Simulation summary

Calculations on CrSbSe4 (C2/m) with r2SCAN+rVV10 yield a n(Cr 3d) per atom summed over filled states of 4.7, an occupied Cr 3d band centre relative to E_F of -1.89 eV, a n(Sb 5s) per atom summed over filled states of 1.6, an occupied Sb 5s band centre relative to E_F of -9.83 eV, a n(Sb 5p) per atom summed over filled states of 2.6 and a n(Se 4p) per atom summed over filled states of 4.4.